compound, symmetry, system, method, result
orthorhombic TiSnS3Se, No. 44, "Te_{Se} center, site fraction 1/6", PBEsol, "near-Fermi-level density of states (DOS, window half-width ≈ 0.4 eV) 0.288 states/eV per atom"
monoclinic SrZnSn2, No. 11, "Ga_{Zn} center, doped with 25% gallium", r2SCAN+SOC, "near-Fermi-level density of states (DOS, window half-width ≈ 0.4 eV) 0.222 states/eV per atom"
monoclinic Y4GaAsS2, No. 10, "Cl_{S} center (site 2 of 2), site fraction 1/8", HSE06, "near-Fermi-level density of states (DOS, window half-width ≈ 0.4 eV) 0.223 states/eV per atom"
tetragonal V3Se, No. 121, uniaxially strained by +4.5% along [001], AM05, "near-Fermi-level density of states (DOS, window half-width ≈ 0.4 eV) 0.960 states/eV per atom"
cubic Pd4Mg3Al, No. 229, -, HSE12s, "near-Fermi-level density of states (DOS, window half-width ≈ 0.4 eV) 0.300 states/eV per atom"
tetragonal MnFe2Ge, No. 123, -, TM, "near-Fermi-level density of states (DOS, window half-width ≈ 0.4 eV) 0.649 states/eV per atom; electron spin polarization in an energy window around EF 1.26 %; maximum spin magnetic moment on a single atom 2.362 μ_B"
rhombohedral Pt2BiSe3, No. 166, -, r2SCAN, "near-Fermi-level density of states (DOS, window half-width ≈ 0.4 eV) 0.428 states/eV per atom"
RhCo2Al4, R-3m, "neutral Co vacancy, 28-atom cell", r2SCAN, "near-Fermi-level density of states (DOS, window half-width ≈ 0.4 eV) 0.474 states/eV per atom"
NbMoSe4, R3m, 4 + 4 superlattice, r2SCAN+D3(BJ), "near-Fermi-level density of states (DOS, window half-width ≈ 0.4 eV) 0.371 states/eV per atom"
hexagonal Ti4ZnN3, No. 194, "Bi_{Ti} center (6-fold site), doped with 3.12% bismuth", HSE06, "near-Fermi-level density of states (DOS, window half-width ≈ 0.4 eV) 0.342 states/eV per atom"
orthorhombic Cu5In2, No. 66, -, r2SCAN-L, "near-Fermi-level density of states (DOS, window half-width ≈ 0.4 eV) 0.316 states/eV per atom"
orthorhombic MgYPd, No. 62, -, r2SCAN, "near-Fermi-level density of states (DOS, window half-width ≈ 0.4 eV) 0.585 states/eV per atom"
L10 VIr, No. 123, -, SG4, "near-Fermi-level density of states (DOS, window half-width ≈ 0.4 eV) 1.080 states/eV per atom"
monoclinic W5Mo7, No. 10, (001) in-plane biaxial strain of +2%, WC, "near-Fermi-level density of states (DOS, window half-width ≈ 0.4 eV) 0.576 states/eV per atom"
gamma-molybdenum monocarbide, No. 187, "Ga_{Mo} center, site fraction 1/18", HSE06, "near-Fermi-level density of states (DOS, window half-width ≈ 0.4 eV) 0.201 states/eV per atom"
hexagonal Y3InN2, No. 194, -, r2SCAN, "near-Fermi-level density of states (DOS, window half-width ≈ 0.4 eV) 0.317 states/eV per atom"